Simulation summary

At the r2SCAN+rVV10 level, monoclinic CuN2H6Br [C2/c] shows a lattice vibrational entropy at 50 K of 31 J/(mol K), a lattice vibrational entropy at 100 K of 71 J/(mol K), a lattice vibrational entropy at 200 K of 131 J/(mol K), a lattice vibrational entropy at 298 K of 175 J/(mol K), a lattice vibrational entropy at 600 K of 272 J/(mol K) and a lattice vibrational entropy at 1000 K of 361 J/(mol K).
According to PBEsol+DMFT, tetragonal NiTi3 [I4/mmm] has a linear specific heat coefficient γ of 19.516 mJ/(mol K²).
At the r2SCAN+rVV10 level, monoclinic ZrSeS [P21/m] shows a C_V at 50 K of 19.2 J/(mol K), a C_V at 100 K of 43.8 J/(mol K), a C_V at 200 K of 63.6 J/(mol K), a C_V at 298 K of 69.3 J/(mol K), a C_V at 600 K of 73.5 J/(mol K) and a C_V at 1000 K of 74.4 J/(mol K).
At the PBEsol+DMFT level, Ti6Mo2AlCo3 [Cmmm] shows a linear specific heat coefficient γ of 26.94 mJ/(mol K²).
At the PBEsol+DMFT level, rhombohedral Al4NiRh2 [R-3m] shows a linear specific heat coefficient γ of 4.949 mJ/(mol K²).
At the PBEsol+DMFT level, tetragonal PtCo3 [I4/mmm] (-1.5% [001] uniaxial strain) shows a linear specific heat coefficient γ of 57.28 mJ/(mol K²).
According to PBEsol+DMFT, triclinic NiCoIr2Cr2 [P-1] (2/2 superlattice) has a linear specific heat coefficient γ of 15.624 mJ/(mol K²).
At the r²SCAN level, CaCo2P2 [P-3m1] shows a hull distance of 95 meV atom⁻¹, a cohesive energy per atom of 4.42 eV per atom, a density of states at the Fermi level of 0.68 per eV per atom, a bare Sommerfeld coefficient of 8.05 mJ/(mol K²) and a density of 4.69 g/cm³.
At the r²SCAN level, UWB4 [Cmmm] shows a C_V at 50 K of 15.6 J/(mol K), a C_V at 100 K of 38.4 J/(mol K), a C_V at 200 K of 73.8 J/(mol K), a C_V at 298 K of 100.2 J/(mol K), a C_V at 600 K of 133.2 J/(mol K) and a C_V at 1000 K of 143.4 J/(mol K).
At the r2SCAN+U level, K2NiO2 [I4/mmm] shows a C_V at 50 K of 35.0 J/(mol K), a C_V at 100 K of 74.0 J/(mol K), a C_V at 200 K of 99.0 J/(mol K), a C_V at 298 K of 108.5 J/(mol K), a C_V at 600 K of 119.5 J/(mol K) and a C_V at 1000 K of 122.5 J/(mol K).
At the r²SCAN level, hexagonal PdCaAs [P63/mmc] shows a hull distance of 10 meV atom⁻¹, a cohesive energy per atom of 4.07 eV per atom, a density of states at the Fermi level of 0.77 per eV per atom, a bare Sommerfeld coefficient of 5.43 mJ/(mol K²) and a density of 5.73 g/cm³.
According to r2SCAN+rVV10, trigonal MoV2Te2Se4 [P3m1] has a hull distance of 111 meV atom⁻¹, a cohesive energy per atom of 4.16 eV per atom, a density of states at the Fermi level of 0.21 per eV per atom, a bare Sommerfeld coefficient of 4.41 mJ/(mol K²), a density of 6.18 g/cm³ and a DFT+SOC formation energy of -0.638 eV per atom.